Simulation summary

r2SCAN meta-GGA predicts that RbSrPa2O6 [P21/m] has a unit cell volume (Z = 2) of 332.6 Å³.
DFT (PBEsol) gives AuPdSb [F-43m] a unit cell volume of 250.0 Å³, a number of formula units Z of 4 and a volume per atom of 20.84 Å³.
r2SCAN meta-GGA gives Sr2Y2Fe4O11 [Pm] a unit cell volume (Z = 1) of 231.0 Å³.
r2SCAN meta-GGA gives SnSi2 [I-4m2] a unit cell volume (Z = 4) of 295.5 Å³.